compound  symmetry  case  method  remark  result
BaSbF  P2₁/m  -  r2SCAN  -  net moment 0.00 μB/atom
BiPO₄  Cmcm  at a pressure of 4 GPa  HSE06+BSE  -  binding energy of the lowest direct exciton 0.509 eV; energy of the lowest bright exciton 5.005 eV; refractive index at 589 nm with excitons 2.153
T2-MgAl2C2  P-3m1  Mg vacancy, in the growth that favours it most  r2SCAN with HSE06 band edges  further charges may be stable  formation energy with Fermi level in mid gap 1.85 eV
RbPd(SO4)2  P-1  -  r2SCAN  -  nearest neighbours (S–O) 1.44 Å; nearest neighbours (Pd–O) 1.97 Å; nearest neighbours (Rb–O) 2.98 Å
MgRh4Si6  I-42m  -  r2SCAN  -  electrons per atom (filled shells, Rh 4d) 8.4; band centre from the Fermi level (filled shells, Rh 4d) -4.02 eV; electrons per atom (filled shells, Si 3p) 2.7; band centre from the Fermi level (filled shells, Si 3p) -4.14 eV
Sn₂AgMgSr  I-4m2  (100) face, thickness t = 13.8 Å  r2SCAN+D3(BJ)  -  surface energy 0.99 J/m2
melt-quenched amorphous Si₀.₅₅La₀.₂₆Zr₀.₁₉O₁.₀₃N₀.₅₆  -  -  r2SCAN+rVV10  a learned potential made the glass; this method failed its lab check; its conductivities tend to be low  Allen-Feldman thermal conductivity (100 K) 0.357 W/(m K); Allen-Feldman thermal conductivity (150 K) 0.491 W/(m K); Allen-Feldman thermal conductivity (200 K) 0.588 W/(m K); Allen-Feldman thermal conductivity (250 K) 0.658 W/(m K); Allen-Feldman thermal conductivity (400 K) 0.782 W/(m K); Allen-Feldman thermal conductivity (500 K) 0.825 W/(m K)
Mg₂YLiS₄  P2/m  -  r2SCAN  -  electron mass (along b) 0.34 m_e; electron mass (along [101]) 0.39 m_e; electron mass (along [10−1]) 5.2 m_e